First-principles data

With r2SCAN, we obtain for PdNi2Sc3 (P4/mmm) a stiffness coefficient c11 of 179 GPa, a stiffness coefficient c12 of 83.9 GPa, a stiffness coefficient c13 of 90.6 GPa, a stiffness coefficient c33 of 177 GPa, a stiffness coefficient c44 of 47.8 GPa and a stiffness coefficient c66 of 50.8 GPa.
Calculations on BiCu5Sc12 (Immm) with r2SCAN yield a Sc 3d partial density of states at the Fermi level per eV per Sc atom of 0.79, a Cu 3d partial density of states at the Fermi level per eV per Cu atom of 0.092, a Bi 6s partial density of states at the Fermi level per eV per Bi atom of 0.012 and a Bi 6p partial density of states at the Fermi level per eV per Bi atom of 0.079.